Simulation summary

* Sc₂AlBi₃ (P6̄m2, hexagonal): optB88-vdW unit-cell volume 169.9 Å³, number of formula units Z 1
* Cd₃Hg₅S₈ (P3m1, trigonal): PET-MAD-S 1.6 (machine-learned potential) unit cell volume 413.7 Å³, number of formula units Z 1
* Au₂Ga (I4/mmm, tetragonal): HSE06 hybrid DFT unit cell volume (Z = 2) 102.6 Å³
* Cd8S2Te5Se (P1): Stillinger-Weber (force field) cell volume V 490.5 Å³, number of formula units Z 1
* BaCuO₂Br (Cmcm, orthorhombic): r2SCANh unit cell volume 435.8 Å³, number of atoms in the cell 20
* RbLa₃O₄F₂ (P3̄m1, trigonal): HSE06 hybrid DFT unit-cell volume 180.1 Å³, number of atoms in the cell 10
* MgH₂Se₂O₈ (P2₁/c, monoclinic): r2SCAN meta-GGA cell volume 319.8 Å³, number of atoms in the cell 26
* ordered ZnSe₀.₇₅Te₀.₂₅ (P3m1, trigonal): Stillinger-Weber (force field) unit cell volume 194.4 Å³, number of atoms in the cell 8, volume per atom 24.29 Å³